Computed values

[r2SCAN meta-GGA] BCNb6Si2 (space group C2/m, no. 12): cell volume per atom = 15 Å³ per atom
[r2SCAN meta-GGA] Sc2RuAg3 (space group P4/mmm): Sc 3d orbital occupancy per atom = 1.8, barycentre of the filled part of the Sc 3d band referenced to the Fermi energy = -2.07 eV, Ru 4d orbital occupancy per atom = 7.5, barycentre of the filled part of the Ru 4d band referenced to the Fermi energy = -2.20 eV, Ag 4d orbital occupancy per atom = 9.8, barycentre of the filled part of the Ag 4d band referenced to the Fermi energy = -5.04 eV
[r2SCAN meta-GGA] BNaO4Si (space group P63, no. 173): ∂E_g/∂p = 71.0 meV/GPa, calculated change in band gap per unit volumetric strain = -6.55 eV, calculated hydrostatic deformation potential of the lowest direct gap (dE/d ln V) = -6.55 eV, bulk modulus under hydrostatic loading = 92.3 GPa
[r2SCAN meta-GGA] Mg6CrS8 (space group Fm-3m): ε_2 at 0.5 eV excluding the intraband (Drude) term = 13, ε_2 at 0.75 eV excluding the intraband (Drude) term = 5.9, ε_2 at 1 eV excluding the intraband (Drude) term = 4.9, ε_2 at 1.25 eV excluding the intraband (Drude) term = 1.3, ε_2 at 1.5 eV excluding the intraband (Drude) term = 0.95, ε_2 at 2 eV excluding the intraband (Drude) term = 0.78
[HSE06 hybrid DFT] Ge2Mo3N4S2Te6W2 (space group P3, no. 143): cell volume per atom = 22 Å³ per atom
[DFT-LDA] CdHgPb2STe3 (space group Pm, no. 6) (remark: doubtful: it includes the strain energy of another functional's geometry): energy of mixing ΔE_mix (reference states: Cd3HgSTe3 and Pb3HgSTe3, both in space group Pm) = 41.82 meV per atom
[r2SCAN meta-GGA] Ru5SbSc6 (space group Immm, no. 71): density of states at the Fermi level = 0.33 per eV per atom
[r2SCAN meta-GGA] CoLaSc3 (space group Pm-3m, no. 221): cell volume per atom = 25 Å³ per atom
[r2SCAN meta-GGA] In3Ir2Sr3 (space group C2/m, no. 12): resistivity × MFP, worst axis = 70.9 ×10⁻¹⁶ Ω m²
[r2SCAN meta-GGA] Ag3Mg3Rh2 (space group P-62m, no. 189): absorption cross section per unit volume of a small sphere in water from 400 to 700 nm = 20 μm²/μm³, absorption cross section per unit volume of a small sphere in water from 700 to 1350 nm = 4.9 μm²/μm³
[r2SCAN meta-GGA] LiSn3 (space group R-3m, no. 166): cell volume per atom = 30 Å³ per atom
[r2SCAN meta-GGA] Ag16NSr6 (space group Im-3m, no. 229): colour parameter L* = 85, color coordinate a* = 0.00, b* value = 4, CIELAB chroma C* = 4
[GW (G0W0 from r2SCAN)] Cl6Rb2Re (space group Fm-3m, no. 225): median energy of optical excitations = 11.76 eV
[MACE-MPA-0 (machine-learned potential)] GaTiZn (space group P63/mmc, no. 194): G_H = 84.74 GPa, Young's modulus E in the Hill approximation = 203.7 GPa, elastic stiffness coefficient c11 = 243.3 GPa, elastic stiffness coefficient c12 = 57.91 GPa, elastic stiffness coefficient c13 = 64.53 GPa, elastic stiffness coefficient c33 = 174.3 GPa
[HSE06+D3] B2Br5Cl (space group Pm, no. 6), external pressure of 4 GPa: calculated minimum direct band gap = 4.732 eV
[r2SCAN meta-GGA] A15 IrMo3: ε_2 at 3 eV excluding the intraband (Drude) term = 23, ε_2 at 5 eV excluding the intraband (Drude) term = 17
[r2SCAN meta-GGA] Tm2MgGe2 (space group P4/mbm): plasma frequency ω_p = 2.81 eV, r.m.s. Fermi speed = 5.29 ×10⁵ m/s, λ × ρ_0 = 34.0 ×10⁻¹⁶ Ω m², smallest principal plasma frequency = 2.46 eV, plasma frequency along the direction where it is highest = 3.40 eV, ρλ product along the best axis = 23.2 ×10⁻¹⁶ Ω m²
[GGA-PBEsol] Ag2InNi3 (space group R-3m, no. 166): bulk modulus B = 141 GPa
[r2SCAN with HSE06 band edges] B2K2O6Zr (space group R-3m, no. 166), zirconium interstitial (remark: further charges may be stable): (0/+) level relative to the valence band maximum = 4.78 eV, (0/+) level's depth below the conduction band minimum = 0.52 eV
[r2SCAN meta-GGA] CuS3Ta (space group Pnma, no. 62): Froehlich coupling parameter of the electron polaron = 0.958, electron polaron binding energy = 27 meV, Fröhlich α (holes) = 1.10, stabilisation energy of the hole polaron = 31 meV, polaron mass for holes = 1.7 mₑ, mean LO phonon frequency ω_LO = 28 meV
[r2SCAN meta-GGA] BaLaRhSr2 (space group P4/mmm, no. 123): shear elastic modulus = 12.1 GPa, elastic modulus = 30.9 GPa, negative ratio of transverse to axial strain = 0.27, mass density = 4.31 g/cc, bulk modulus under hydrostatic loading = 21.4 GPa, A_U = 0.85
[r2SCAN meta-GGA] Bi12F5O16 (space group P-1, no. 2): elastic modulus c45 = -2.3 GPa, elastic modulus c46 = 1.4 GPa, elastic modulus c56 = 12.0 GPa
[r2SCAN+rVV10 with HSE06 band edges] TeO2 (space group C2/c), Cr on Te's site: 0–0 transition energy for electron capture starting from charge state 0 = 2.23 eV, relaxation energy for electron capture in charge state 0 = 1.19 eV, mean energy of the phonons coupled to electron capture by a center of charge 0 = 65 meV, HR factor S, lower limit (e⁻ capture, charge state 0) = 18.3, classical barrier for nonradiative electron capture in the 0 charge state = 0.23 eV, luminescence peak if a centre of charge 0 captures an electron radiatively = 1.04 eV
[r2SCAN meta-GGA] AuO6RhSr2 (space group C2/m, no. 12) (remark: has imaginary modes): most negative vibrational frequency of the lattice = -38 1/cm
[r2SCAN meta-GGA] Hf2Pt9Ti (space group P4/mmm, no. 123): plasma frequency ω_p = 1.97 eV, r.m.s. Fermi speed = 4.13 ×10⁵ m/s, λ × ρ_0 = 68.8 ×10⁻¹⁶ Ω m², smallest principal plasma frequency = 1.73 eV, plasma frequency along the direction where it is highest = 2.09 eV, ρλ product along the best axis = 66.4 ×10⁻¹⁶ Ω m²
[r2SCAN meta-GGA] LaMg3Ir (space group P21/m): plasma frequency ω_p = 3.06 eV, r.m.s. Fermi speed = 4.14 ×10⁵ m/s, λ × ρ_0 = 23.4 ×10⁻¹⁶ Ω m², smallest principal plasma frequency = 2.71 eV, plasma frequency along the direction where it is highest = 3.60 eV, ρλ product along the best axis = 17.5 ×10⁻¹⁶ Ω m²
[r2SCAN meta-GGA] Ag2NiZr (space group P-1, no. 2): cell volume per atom = 17 Å³ per atom
[r2SCAN meta-GGA] epsilon-Al8Fe5, for T = 300 K: median heat-carrier MFP = 3.9 nm, median phonon group velocity (heat-carrying modes) = 2.9 km/s, median relaxation time τ of the heat carriers = 1.4 ps
[r2SCAN shifted to the HSE06 gap] LiPSe2 (space group Cc): static index of refraction (electronic only) = 2.79, ε_inf = 7.80, n at 589 nm = 3.51, Δn(λ → ∞) = 0.357, Δn(589 nm) = 1.010, optical absorption edge at 1 μm⁻¹ (direct transitions only) = 1.72 eV
[r2SCAN meta-GGA] Cr3Mg13S16 (space group Im-3, no. 204): net magnetic moment μ = 0.4 μ_B/atom
[r2SCAN+rVV10 shifted to the HSE06 gap] AgBr2Cl6 (space group C2/c): 589 nm refractive index along an indicatrix axis inclined at 11° to a = 2.08, principal refractive index at 589 nm (axis inclined 11° to c) = 2.19, index of refraction along b at a wavelength of 589 nm = 2.47
[r2SCAN meta-GGA] SrGd2O4 (space group Fd-3m), at 300 K: lattice heat conductivity = 12 W m-1 K-1, phonon thermal conductivity of the isotopically pure crystal = 12 W m-1 K-1, lattice thermal conductivity including grain-boundary scattering (100 nm grains) = 5.4 W m-1 K-1, thermal diffusivity due to phonons = 5.8 mm²/s, isochoric volumetric heat capacity = 2.03 MJ/(m³ K), anharmonic linewidth/frequency (heat-capacity-weighted, %) = 2.0